Computed values

Task: estimate the r2SCAN meta-GGA result for MoCaSr2N4 (Pmn21).
Answer: averaged LO-phonon energy ELO 57 meV

Q: What does r2SCAN meta-GGA give for Ga2Zn6O9(11-20) (P-31m)?
A: The surface energy γ is 1.04 J/m2.

Q: What does r²SCAN+rVV10 give for ThLi2Rb2Se4 (C2/m)?
A: The EFG tensor eigenvalue Vzz for Rb is -1.61 ×10²¹ V/m², the asymmetry parameter of the electric field gradient at Rb is 0.13, the magnitude of CQ(Rb) is 5.21 MHz, the highest pure quadrupole resonance frequency of rubidium is 2.61 MHz, the EFG tensor eigenvalue Vzz for Li is -0.038 ×10²¹ V/m² and the asymmetry parameter of the electric field gradient at Li is 0.82.

Task: estimate the r²SCAN + SOC result for hole-type charge carriers in CdHgSeS (R3m) (remark: The undoped crystal's own electrons and holes change the coefficient by 10 μV/K or more up to 10¹⁸ per cm³ at 300 K, up to 10¹⁹ at 600 K and up to 10²⁰ at 900 K, and the second set's often at heavier doping and lower temperature too. Those values, of which some even have their sign reversed, hang on the gap, and on giving electrons and holes the same relaxation time. r2SCAN usually makes a gap too narrow. HSE06 gives these bands a gap of 0.58 eV).
Answer: 600 K Seebeck coefficient when doped to 1e+18 carriers per cubic centimeter -94 μV K⁻¹, 600 K Seebeck coefficient when doped to 1e+19 carriers per cubic centimeter 227 μV K⁻¹, 600 K Seebeck coefficient when doped to 1e+20 carriers per cubic centimeter 215 μV K⁻¹ and 600 K Seebeck coefficient when doped to 1e+21 carriers per cubic centimeter 87 μV K⁻¹

Task: estimate the r²SCAN+rVV10 result for TlNa4Cl5 (Immm).
Answer: density-of-states mass of conduction electrons 2.0 m₀, effective density of states in the conduction band at 300 K 6.9e+19 per cm³, energy offset of the second conduction band from the first 1.37 eV, hole mass 0.70 m₀, density-of-states mass md* for holes 5.2 m₀ and hole effective density of states (Nv) at 300 K 2.9e+20 per cm³

Q: What does r2SCAN meta-GGA give for Zn4Pd4Zr3 (Immm)?
A: The ħω_p is 4.12 eV, the rms band velocity at the Fermi level is 4.03 ×10⁵ m/s, the resistivity–mean free path product (ρλ) is 12.9 ×10⁻¹⁶ Ω m², the minimum plasma frequency is 2.52 eV, the maximum Drude plasma frequency is 5.06 eV and the electrical resistivity times electron mean free path (ρ·λ) for transport along the best axis is 8.79 ×10⁻¹⁶ Ω m².

Task: estimate the r2SCAN meta-GGA result for Ga2Cu3La2 (C2/m).
Answer: reflectance at 450 nm 50 %, reflectance at 550 nm 53 %, reflectance at 633 nm 59 % and reflectance at 650 nm 60 %

Task: estimate the r2SCAN meta-GGA result for Mg2HfZr3N6 (C2/m).
Answer: EFG tensor eigenvalue Vzz for Mg 0.06 ×10²¹ V/m², asymmetry parameter of the electric field gradient at Mg 1, magnitude of CQ(Mg) 0.305 MHz, highest pure quadrupole resonance frequency of magnesium 0.081 MHz, EFG tensor eigenvalue Vzz for Hf 2.02 ×10²¹ V/m² and asymmetry parameter of the electric field gradient at Hf 0.49

Task: estimate the HSE06 hybrid DFT result for a vacant sodium site (VNa) in beta-sodium borohydride (P42/nmc).
Answer: (+/-) CTL above the VBM 2.79 eV and (+/-) CTL below the CBM 4.83 eV

Task: estimate the r2SCAN meta-GGA result for Rh3Ba2O8 (C2/m).
Answer: hole effective mass at 10° from the c axis 3.6 m₀, hole eff. mass (b direction) 4.3 m₀ and hole effective mass mh* at 10° from the (100) normal 9.3 m₀

Q: What does r²SCAN+U give for Cr3(P2O7)2 (P-1)?
A: The P–O nearest-neighbor distance is 1.48 Å and the Cr–O nearest-neighbor distance is 1.94 Å.

Q: What does r2SCAN meta-GGA give for Mg36CoIr17 (P4/mmm) (remark: with spin-orbit coupling)?
A: The energy relative to competing phases is 41 meV per atom.

Q: What does r2SCAN meta-GGA give for orthorhombic silver gallium sulfide?
A: The vibrational Helmholtz free energy at 50 K is 35 meV per atom, the vibrational Helmholtz free energy at 100 K is 30 meV per atom, the vibrational Helmholtz free energy at 200 K is 9 meV per atom, the vibrational Helmholtz free energy at 298 K is -21 meV per atom, the vibrational Helmholtz free energy at 600 K is -157 meV per atom and the vibrational Helmholtz free energy at 1000 K is -395 meV per atom.

Task: estimate the HSE06 hybrid DFT result for NbZr4C4 (I4/m).
Answer: density of states within about 0.2 eV of the Fermi energy 0.407 states/eV per atom, Voigt–Reuss–Hill shear modulus 126.4 GPa, aggregate Young's modulus Y (VRH) 314.5 GPa, C11 399.6 GPa, C12 74.91 GPa and C13 136.3 GPa

Task: estimate the r2SCAN meta-GGA result for Fe3VTi2 (P4/mmm).
Answer: magnitude of CQ(V) 0.214 MHz and highest pure quadrupole resonance frequency of vanadium 0.046 MHz

Q: What does GW (G₀W₀@r²SCAN) give for Ba2Te2SeS (P1) (-2.4% isotropic strain within the (001) plane)?
A: The calculated min. direct gap is 1.928 eV.

Task: estimate the r2SCAN meta-GGA result for tungsten dinitride(10-10) (P6422) (remark: may be polar).
Answer: surface energy γ 1.94 J/m2

Task: estimate the vdW-DF2 result for PbZnPt3Sb (Amm2).
Answer: calculated band gap Eg 0.00 eV

Q: What does r²SCAN+rVV10 give for C12H12O7 (P-1)?
A: The average electron effective mass is 7.30 m₀.

Q: What does r2SCAN meta-GGA give for Ga2CoRu(1 1 0) (Fm-3m) (slab thickness = 10.3 Å)?
A: The WF is 4.78 eV.

Q: What does r2SCAN meta-GGA give for HgZnMgO3 (P2/m) (-2% axial strain in the [001] direction)?
A: The calculated min. direct gap is 1.428 eV.

Task: estimate the r²SCAN + SOC result for SnPtS (Pca21) (remark: The undoped crystal's own electrons and holes change the coefficient by 10 μV/K or more up to 10¹⁹ per cm³ at 900 K, and the second set's often at heavier doping and lower temperature too. Those values hang on the gap, and on giving electrons and holes the same relaxation time. r2SCAN usually makes a gap too narrow. HSE06 gives these bands a gap of 1.03 eV).
Answer: intrinsic Seebeck coefficient at 600 K -245 μV K⁻¹ and intrinsic Seebeck coefficient at 900 K -154 μV K⁻¹

Task: estimate the r²SCAN + SOC result for electrons in the conduction band of ZrCu2Se3 (C2/m) (remark: The undoped crystal's own electrons and holes change the coefficient by 10 μV/K or more up to 10¹⁸ per cm³ at 600 K and up to 10¹⁹ at 900 K, and the second set's often at heavier doping and lower temperature too. Those values hang on the gap, and on giving electrons and holes the same relaxation time. r2SCAN usually makes a gap too narrow).
Answer: maximum PF/τ at 300 K 7.5 ×10¹⁰ W/(m K² s), maximum PF/τ at 600 K 17 ×10¹⁰ W/(m K² s) and maximum PF/τ at 900 K 24 ×10¹⁰ W/(m K² s)

Task: estimate the PBEsol0 result for ScZn2LiSe4 (I-42m) (pressure: 1 GPa).
Answer: softest optical mode frequency at q = 0 (negative if unstable) 66.15 cm^-1